Computed values

HSEsol run on monoclinic Fr2TlScCl6 [P21/c, monoclinic] finished: conventional cell volume = 664.0 Å³, number of formula units Z = 2
r²SCAN+rVV10 run on Ag2InAlSe4 [I-4] finished: unit cell volume = 414.4 Å³, number of formula units Z = 2
GGA-PBEsol run on Mg2PtAg [Fm-3m] finished: unit cell volume (16 atoms) = 262.2 Å³
HSEsol run on cubic Na3TaSe4 [I-43m, cubic] finished: unit-cell volume (Z = 2) = 403.4 Å³
r²SCAN run on cubic YHg [Pm-3m, cubic] finished: volume of the unit cell (Z = 1) = 50.86 Å³, volume per atom = 25.43 Å³
r²SCAN+SOC run on rhombohedral Ca3PtPd8 [R-3m, rhombohedral] finished: unit cell volume (hexagonal axes) = 657.0 Å³, number of formula units Z = 3
GGA-PBE run on orthorhombic NaScBi2As2 [Pmm2, orthorhombic] finished: unit cell volume = 158.0 Å³, number of formula units Z = 1
GGA-PBEsol run on tetragonal WCo3 [I4/mmm, tetragonal] finished: cell volume = 90.43 Å³, number of atoms in the cell = 8